DFT results

compound	symmetry	theory	result
La2NiPt4Si3	P-4m2, tetragonal	r2SCAN	stiffness matrix element C11 207 GPa; stiffness matrix element C12 101 GPa; stiffness matrix element C13 138 GPa; stiffness matrix element C33 213 GPa; stiffness matrix element C44 54.3 GPa; stiffness matrix element C66 15.1 GPa
ZrTeSeS	P21/m, monoclinic	r²SCAN+rVV10	stiffness matrix element C44 19.0 GPa; stiffness matrix element C55 12.0 GPa; stiffness matrix element C66 25.2 GPa; stiffness matrix element C15 4.5 GPa; stiffness matrix element C35 -3.4 GPa